Ruddlesden-Popper Sr2HfO4 (I4/mmm), interstitial Sr, in the growth that favours it most; r²SCAN with HSE06 band edges (remark: further charges may be stable; The perfect crystal gains by a distortion that a defect or a carrier set off in another calculation, so it is probably unstable at 0 K, and these numbers are for the undistorted form); formation energy with Fermi level at valence band top (charge +2) -5.01 eV
monoclinic ordered In1.75Ga0.25O3 (C2/c), substitutional N impurity at the O site, Wyckoff site 8f, x = 0.1, y = 0.13, z = 0.74, optimal growth conditions for forming this defect; r²SCAN with HSE06 band edges; formation energy with Fermi level at valence band top (charge +3) -0.82 eV; formation energy with Fermi level at valence band top (charge +2) 0.33 eV; formation energy with Fermi level at valence band top (charge 0) 2.90 eV; formation energy with Fermi level at valence band top (charge -1) 4.81 eV
monoclinic CuGaSTe (Cc), substitutional F impurity at the S site, in the growth environment that most promotes this defect; r²SCAN with HSE06 band edges; formation energy with Fermi level at valence band top (charge +1) 0.89 eV; formation energy with Fermi level at valence band top (charge 0) 1.97 eV; formation energy with Fermi level at valence band top (charge -1) 2.57 eV
tetragonal Cu2HgSnTe4 (I-42m), Hg vacancy defect, in the growth environment that most promotes this defect; r²SCAN+rVV10 with HSE06 band edges (remark: further charges may be stable); formation energy with Fermi level at valence band top (charge 0) 1.22 eV; formation energy with Fermi level at valence band top (charge -1) 1.25 eV; formation energy with Fermi level at valence band top (charge -2) 1.35 eV
hexagonal MgNa6S4 (P63mc), substitutional P impurity at the S site, Wyckoff 2b, x = 1/3, y = 2/3, z = 0.06, at the chemical potential limit most favourable to the defect; r²SCAN with HSE06 band edges; formation energy with Fermi level at valence band top (charge +3) -1.09 eV; formation energy with Fermi level at valence band top (charge +2) -0.39 eV; formation energy with Fermi level at valence band top (charge +1) 0.34 eV; formation energy with Fermi level at valence band top (charge 0) 1.37 eV; formation energy with Fermi level at valence band top (charge -1) 3.25 eV
orthorhombic GeMg2N4Sn (Pmn21), substitutional Sb impurity at the Ge site, in equilibrium with the host's decomposition products; r²SCAN with HSE06 band edges; formation energy with Fermi level at valence band top (charge +1) -1.19 eV; formation energy with Fermi level at valence band top (charge 0) 1.51 eV
chalcopyrite As2SiZn, Zn vacancy defect, in the growth environment that most promotes this defect; r²SCAN with HSE06 band edges (remark: further charges may be stable); formation energy with Fermi level at valence band top (charge +2) 2.59 eV; formation energy with Fermi level at valence band top (charge -1) 2.36 eV; formation energy with Fermi level at valence band top (charge -2) 2.68 eV
monoclinic CsSe3Te (P21/c), substitutional N impurity at the Se site, Wyckoff position 4e (0.12, 0.6, 0.47), at the chemical potential limit most favorable to the defect; r²SCAN+rVV10 with HSE06 band edges (remark: further charges may be stable); formation energy with Fermi level at valence band top (charge +1) 3.69 eV; formation energy with Fermi level at valence band top (charge 0) 3.47 eV; formation energy with Fermi level at valence band top (charge -1) 3.69 eV
monoclinic P2S6SbTl (P21), H interstitial, in the growth environment that most promotes this defect; r²SCAN+rVV10 with HSE06 band edges (remark: further charges may be stable); formation energy with Fermi level at valence band top (charge +1) -0.12 eV; formation energy with Fermi level at valence band top (charge -1) 2.98 eV
tetragonal AlCu2InSe4 (I-42m), substitutional Sn impurity at the In site, in the growth environment that most promotes this defect; r²SCAN with HSE06 band edges; formation energy with Fermi level at valence band top (charge +1) -0.15 eV; formation energy with Fermi level at valence band top (charge 0) 0.67 eV; formation energy with Fermi level at valence band top (charge -1) 1.86 eV
Tb3CuSiSe7 (P63), Si on Cu's site, in the growth that favours it most; r²SCAN with HSE06 band edges (remark: further charges may be stable); formation energy with Fermi level at valence band top (charge +2) -0.70 eV; formation energy with Fermi level at valence band top (charge +1) 0.29 eV; formation energy with Fermi level at valence band top (charge -1) 4.47 eV; formation energy with Fermi level at valence band top (charge -2) 6.89 eV; formation energy with Fermi level at valence band top (charge -3) 9.54 eV
CaFe2O4-type CaCo2O4, H interstitial, in the growth environment that most promotes this defect; r²SCAN with HSE06 band edges; formation energy with Fermi level at valence band top (charge +1) -0.23 eV; formation energy with Fermi level at valence band top (charge 0) 1.86 eV
CdI2-type HfS2, Hf self-interstitial, in the growth environment that most promotes this defect; r²SCAN+rVV10 with HSE06 band edges (remark: further charges may be stable); formation energy with Fermi level at valence band top (charge +4) -4.87 eV; formation energy with Fermi level at valence band top (charge +3) -3.63 eV
orthorhombic CaSnSr (Pnma), substitutional Ce impurity at the Ca site, in the growth environment that most promotes this defect; r²SCAN with HSE06 band edges (remark: further charges may be stable); formation energy with Fermi level at valence band top (charge +2) 0.21 eV; formation energy with Fermi level at valence band top (charge +1) -0.27 eV
tetragonal KNaO5SmTa (P4/nmm), substitutional Ti impurity at the Ta site, in the growth environment that most promotes this defect; r²SCAN with HSE06 band edges; formation energy with Fermi level at valence band top (charge +1) 0.40 eV; formation energy with Fermi level at valence band top (charge 0) 0.78 eV; formation energy with Fermi level at valence band top (charge -1) 2.27 eV
tetragonal Au2BaO8Sr4 (I4/mmm), O self-interstitial, in the growth environment that most promotes this defect; r²SCAN with HSE06 band edges; formation energy with Fermi level at valence band top (charge 0) 2.29 eV; formation energy with Fermi level at valence band top (charge -1) 2.73 eV; formation energy with Fermi level at valence band top (charge -2) 4.44 eV
rhombohedral Ag3BO3 (R-3c), substitutional Be impurity at the B site, in equilibrium with the host's decomposition products; r²SCAN with HSE06 band edges (remark: further charges may be stable); formation energy with Fermi level at valence band top (charge 0) 1.37 eV; formation energy with Fermi level at valence band top (charge -1) 2.23 eV
cubic GeIn7IrO8 (F-43m), H interstitial, in the growth environment that most promotes this defect; r²SCAN with HSE06 band edges; formation energy with Fermi level at valence band top (charge +1) -0.76 eV; formation energy with Fermi level at valence band top (charge 0) 0.62 eV
orthorhombic Ba3S4SnTe (Cmcm), Te vacancy defect, in the growth environment that most promotes this defect; r²SCAN+rVV10 with HSE06 band edges (remark: further charges may be stable); formation energy with Fermi level at valence band top (charge +2) -0.53 eV; formation energy with Fermi level at valence band top (charge 0) 0.90 eV
trigonal CaSb2Zn2 (P-3m1), antisite Sb on the Zn sublattice, in the growth environment that most promotes this defect; r²SCAN+rVV10 with HSE06 band edges (remark: further charges may be stable); formation energy with Fermi level at valence band top (charge +1) 1.75 eV; formation energy with Fermi level at valence band top (charge 0) 2.02 eV; formation energy with Fermi level at valence band top (charge -1) 2.27 eV
Mg2Zn3SeS4 (I-4m2), N on S's site, site 4f at 0 0.5 0.64, in the growth that favours it most; r²SCAN with HSE06 band edges; formation energy with Fermi level at valence band top (charge +2) 2.48 eV; formation energy with Fermi level at valence band top (charge 0) 2.61 eV; formation energy with Fermi level at valence band top (charge -1) 3.45 eV
monoclinic BNa3P2 (P21/c), P vacancy defect, Wyckoff position 4e (0.45, 0.06, 0.73), at the chemical potential limit most favorable to the defect; r²SCAN with HSE06 band edges (remark: further charges may be stable); formation energy with Fermi level at valence band top (charge +1) 0.98 eV; formation energy with Fermi level at valence band top (charge 0) 2.73 eV; formation energy with Fermi level at valence band top (charge -1) 5.03 eV; formation energy with Fermi level at valence band top (charge -2) 7.79 eV; formation energy with Fermi level at valence band top (charge -3) 11.14 eV
BiMgVO5 (P21/c), N on O's site, site 4e at 0.3 0.57 0.83, in the growth that favours it most; r²SCAN with HSE06 band edges; formation energy with Fermi level at valence band top (charge +3) 1.11 eV; formation energy with Fermi level at valence band top (charge +2) 1.32 eV; formation energy with Fermi level at valence band top (charge +1) 2.75 eV; formation energy with Fermi level at valence band top (charge 0) 3.52 eV; formation energy with Fermi level at valence band top (charge -1) 5.24 eV
rhombohedral S2Sn (R-3m), substitutional F impurity at the S site, 6c site at fractional coordinates (0, 0, 0.14), growth optimized for forming this defect; r²SCAN+rVV10 with HSE06 band edges (remark: further charges may be stable); formation energy with Fermi level at valence band top (charge +1) -0.95 eV; formation energy with Fermi level at valence band top (charge -1) 3.20 eV
SiC (P3m1), interstitial Si, in the growth that favours it most; r²SCAN with HSE06 band edges (remark: further charges may be stable); formation energy with Fermi level at valence band top (charge +4) 2.83 eV; formation energy with Fermi level at valence band top (charge +3) 4.19 eV; formation energy with Fermi level at valence band top (charge +2) 4.94 eV; formation energy with Fermi level at valence band top (charge +1) 7.38 eV; formation energy with Fermi level at valence band top (charge 0) 9.91 eV
BiCuPtS3 (P212121), Cu vacancy, in the growth that favours it most; r²SCAN with HSE06 band edges; formation energy with Fermi level at valence band top (charge 0) 1.12 eV; formation energy with Fermi level at valence band top (charge -1) 1.13 eV
chalcopyrite CuGaSe2 (I-42d), interstitial Ga, in the growth that favours it most; r²SCAN with HSE06 band edges; formation energy with Fermi level at valence band top (charge +2) 1.80 eV; formation energy with Fermi level at valence band top (charge +1) 1.98 eV; formation energy with Fermi level at valence band top (charge 0) 3.32 eV; formation energy with Fermi level at valence band top (charge -1) 4.76 eV
orthorhombic CN4Si2 (Aea2), substitutional Cr impurity at the C site, in equilibrium with the host's decomposition products; r²SCAN with HSE06 band edges; formation energy with Fermi level at valence band top (charge -4) 23.09 eV
tetragonal As4MgSn2Zn (I-4), substitutional Li impurity at the Mg site, in the growth environment that most promotes this defect; r²SCAN+rVV10 with HSE06 band edges; formation energy with Fermi level at valence band top (charge 0) 0.96 eV; formation energy with Fermi level at valence band top (charge -1) 0.98 eV
trigonal Bi2Ca2Se5 (P-3m1), substitutional Pb impurity at the Bi site, in the growth environment that most promotes this defect; r²SCAN+rVV10 with HSE06 band edges (remark: further charges may be stable); formation energy with Fermi level at valence band top (charge -1) 0.79 eV
rhombohedral CdInPS (R3m), S vacancy defect, in the growth environment that most promotes this defect; r²SCAN+rVV10 with HSE06 band edges; formation energy with Fermi level at valence band top (charge +2) 0.30 eV; formation energy with Fermi level at valence band top (charge 0) 1.41 eV; formation energy with Fermi level at valence band top (charge -1) 3.21 eV; formation energy with Fermi level at valence band top (charge -2) 5.03 eV
tetragonal BeGeP2 (I-42d), substitutional Al impurity at the Be site, in the growth environment that most promotes this defect; r²SCAN with HSE06 band edges (remark: further charges may be stable); formation energy with Fermi level at valence band top (charge +1) -0.55 eV; formation energy with Fermi level at valence band top (charge 0) 1.02 eV